DFT results

According to r2SCAN+rVV10, trigonal Bi$_{4}$Mg$_{3}$La$_{2}$ (P$\bar{3}$m1) has a unit cell volume (Z = 2) of 596.5 Å³ and a volume per atom of 33.14 Å³.

According to LDA, cubic SnPd (P2$_{1}$3) has a unit cell volume of 142.8 Å³, a number of atoms in the cell of 8 and a volume per atom of 17.85 Å³.

According to GGA-PBEsol, SrS3 (P-421m) has a unit cell volume (Z = 2) of 170.9 Å³.

According to r²SCAN, rhombohedral Mg$_{9}$Ge$_{2}$S$_{8}$ (R3m) has a unit cell volume (hexagonal axes, 57 atoms) of 1301 Å³ and a volume per atom of 22.83 Å³.

At the PET-OMat-S (machine-learned potential) level, rhombohedral Al$_{7}$NAs$_{6}$ (R3m) shows a unit cell volume (hexagonal axes, Z = 3) of 906.5 Å³.

At the PET-OMat-S (machine-learned potential) level, trigonal ZnCd$_{2}$S$_{2}$Se (P3m1) shows a unit cell volume (Z = 1) of 151.9 Å³.

At the MACE-MPA-0 (machine-learned potential) level, tetragonal HfTa$_{2}$C$_{3}$ (I4/mmm) shows a unit cell volume of 138.8 Å³ and a number of formula units Z of 2.

According to PBE+D3(BJ), trigonal TaWSe$_{2}$Te$_{2}$ (P3m1) has a unit cell volume (6 atoms) of 136.8 Å³.

At the MACE-MPA-0 (machine-learned potential) level, FePtCu2 (P4mm) shows a unit cell volume (Z = 1) of 52.62 Å³ and a volume per atom of 13.16 Å³.

According to GGA-PBEsol, monoclinic NiPt$_{3}$Fe$_{2}$ (C2/m) has a unit cell volume of 159.2 Å³ and a number of formula units Z of 2.

At the r²SCAN level, cubic Ag (Im$\bar{3}$m) shows a unit cell volume of 35.00 Å³, a number of atoms in the cell of 2 and a volume per atom of 17.50 Å³.

At the r²SCAN level, cubic ZnCo$_{2}$Fe (Fm$\bar{3}$m) shows a unit cell volume (Z = 4) of 182.2 Å³.

At the r2SCAN+rVV10 level, tetragonal Co$_{2}$BiYSe$_{5}$ (P4/nmm) shows a unit cell volume of 403.9 Å³ and a number of atoms in the cell of 18.

At the PBE+U level, monoclinic CrCu$_{2}$NaF$_{7}$ (C2/c) shows a unit cell volume (44 atoms) of 570.2 Å³ and a volume per atom of 12.96 Å³.

At the GGA-PBE level, orthorhombic PtRb$_{2}$As$_{2}$ (Cmmm) shows a unit cell volume (Z = 2) of 315.9 Å³.

At the r²SCAN level, tetragonal Ag$_{3}$CdAu$_{2}$Pd$_{6}$ (I4mm) shows a unit cell volume of 388.9 Å³ and a number of atoms in the cell of 24.

At the PET-MAD-S 1.6 (machine-learned potential) level, B20 CoSi shows a unit cell volume of 83.93 Å³ and a number of atoms in the cell of 8.

According to r²SCAN, cubic SnAuAc (F$\bar{4}$3m) has a unit cell volume (12 atoms) of 368.4 Å³.

According to r²SCAN, orthorhombic Ti$_{3}$CN$_{2}$ (Cmcm) has a unit cell volume (24 atoms) of 233.4 Å³.

According to GGA-PBE, HgSO4 (F-43m) has a unit cell volume of 615.3 Å³ and a number of formula units Z of 4.

According to SevenNet-l3i5 (machine-learned potential), InCdCrBr6 (P312) has a unit cell volume (9 atoms) of 296.9 Å³ and a volume per atom of 32.99 Å³.

At the r2SCAN+D3(BJ) level, orthorhombic InCuSbS$_{4}$ (Imma) shows a unit cell volume (Z = 4) of 585.9 Å³.

According to r²SCAN, monoclinic MoGa$_{6}$In$_{8}$SiF$_{32}$ (C2/m) has a unit cell volume of 1535 Å³, a number of formula units Z of 2 and a volume per atom of 15.99 Å³.

At the PET-OMat-S (machine-learned potential) level, ZnIn4P4Se (R3m) shows a unit cell volume (hexagonal axes, 30 atoms) of 779.9 Å³.